First-principles data

Q: What does DFT-PBEsol give for Cu3ScAl2O6 (C2/m)?
A: The polycrystalline shear modulus in the Voigt-Reuss-Hill approximation is 67.25 GPa, the Young's modulus E in the Hill approximation is 178.0 GPa, the highest Gamma-point phonon wavenumber of the calculated cell is 733.3 cm^-1, the E$_{mix}$ (ref. CuAlO$_{2}$ and CuScO$_{2}$, both R-3m) is 31.96 meV atom⁻¹, the isotropic Poisson ratio (VRH) is 0.324 and the polycrystalline longitudinal sound velocity is 7.215 km s⁻¹.

Q: What does DFT-PBEsol give for ordered Al$_{0.4}$In$_{0.6}$N (Imm2)?
A: The polycrystalline shear modulus in the Voigt-Reuss-Hill approximation is 73.96 GPa, the Young's modulus E in the Hill approximation is 192.2 GPa, the isotropic Poisson ratio (VRH) is 0.299, the theoretical Vickers hardness (H$_{v}$, empirical model) is 11.17 GPa and the polycrystalline longitudinal sound velocity is 6.634 km s⁻¹.

Q: What does PET-MAD-S 1.6 (machine-learned potential) give for CuGaTeS (Cc)?
A: The polycrystalline shear modulus in the Voigt-Reuss-Hill approximation is 29.48 GPa, the Young's modulus E in the Hill approximation is 76.63 GPa, the highest Gamma-point phonon wavenumber of the calculated cell is 311.6 cm^-1, the E$_{mix}$ (ref. CuGaS$_{2}$ and CuGaTe$_{2}$, both I-42d) is 37.13 meV atom⁻¹, the isotropic Poisson ratio (VRH) is 0.299 and the polycrystalline longitudinal sound velocity is 4.381 km s⁻¹.

Task: estimate the DFT (LDA) result for lead hexafluorozirconate (PbZrF$_{6}$) (Fm-3m).
Answer: polycrystalline shear modulus in the Voigt-Reuss-Hill approximation 16.99 GPa, Young's modulus E in the Hill approximation 46.37 GPa, c$_{11}$ 149.4 GPa, c$_{12}$ 10.96 GPa and c$_{44}$ 2.83 GPa

Task: estimate the PET-MAD-S 1.6 (machine-learned potential) result for SrCaMg4Al2Sn2 (Amm2).
Answer: polycrystalline shear modulus in the Voigt-Reuss-Hill approximation 25.57 GPa, Young's modulus E in the Hill approximation 63.28 GPa, isotropic Poisson ratio (VRH) 0.237, polycrystalline longitudinal sound velocity 4.748 km s⁻¹, isotropic aggregate V$_{S}$ 2.787 km s⁻¹ and Debye temperature derived from elastic moduli 310.3 K

Q: What does DFT-PBEsol give for hafnium germanate (HfGeO$_{4}$) (I-4m2)?
A: The polycrystalline shear modulus in the Voigt-Reuss-Hill approximation is 59.74 GPa, the Young's modulus E in the Hill approximation is 161.8 GPa, the c$_{11}$ is 322.3 GPa, the c$_{12}$ is 101.5 GPa and the c$_{13}$ is 139.4 GPa.

Q: What does DFT-PBEsol give for Ba2 Ni1 O6 U1 (Fm-3m)?
A: The polycrystalline shear modulus in the Voigt-Reuss-Hill approximation is 56.15 GPa, the Young's modulus E in the Hill approximation is 147.1 GPa, the largest atomic spin magnetic moment is 1.460 μ_B, the isotropic Poisson ratio (VRH) is 0.310, the polycrystalline longitudinal sound velocity is 5.085 km s⁻¹ and the isotropic aggregate V$_{S}$ is 2.667 km s⁻¹.

Q: What does PET-OMat-S (machine-learned potential) give for AgPtCu2 (P2/m) (1 + 1 superlattice)?
A: The polycrystalline shear modulus in the Voigt-Reuss-Hill approximation is 47.15 GPa, the Young's modulus E in the Hill approximation is 128.0 GPa, the isotropic Poisson ratio (VRH) is 0.357, the polycrystalline longitudinal sound velocity is 4.138 km s⁻¹, the isotropic aggregate V$_{S}$ is 1.950 km s⁻¹ and the Debye temperature derived from elastic moduli is 268.6 K.

Task: estimate the PET-OMat-S (machine-learned potential) result for Bi3 Sb1 Sc4 Se4 (I4mm).
Answer: polycrystalline shear modulus in the Voigt-Reuss-Hill approximation 28.03 GPa, Young's modulus E in the Hill approximation 70.90 GPa, highest Gamma-point phonon wavenumber of the calculated cell 226.0 cm^-1, E$_{mix}$ (ref. ScSbSe and ScBiSe, both P4/nmm) 1.456 meV atom⁻¹, isotropic Poisson ratio (VRH) 0.265 and polycrystalline longitudinal sound velocity 3.599 km s⁻¹

Q: What does DFT-r2SCAN give for lead(II) oxide (PbO) (Fm-3m)?
A: The polycrystalline shear modulus in the Voigt-Reuss-Hill approximation is 40.58 GPa, the Young's modulus E in the Hill approximation is 107.2 GPa, the c$_{11}$ is 177.1 GPa, the c$_{12}$ is 61.16 GPa, the c$_{44}$ is 31.86 GPa and the isotropic Poisson ratio (VRH) is 0.321.

Task: estimate the PET-OMat-S (machine-learned potential) result for N2 Si2 Ti3 V1 (P-3m1).
Answer: polycrystalline shear modulus in the Voigt-Reuss-Hill approximation 104.3 GPa, Young's modulus E in the Hill approximation 263.8 GPa, c$_{11}$ 283.3 GPa, c$_{12}$ 121.1 GPa, c$_{13}$ 136.6 GPa and c$_{33}$ 335.5 GPa

Task: estimate the PET-OMAD-S (machine-learned potential) result for C4 V4 W1 (I4/m).
Answer: polycrystalline shear modulus in the Voigt-Reuss-Hill approximation 130.3 GPa, Young's modulus E in the Hill approximation 334.9 GPa, c$_{11}$ 462.4 GPa, c$_{12}$ 149.0 GPa, c$_{13}$ 143.8 GPa and c$_{33}$ 545.6 GPa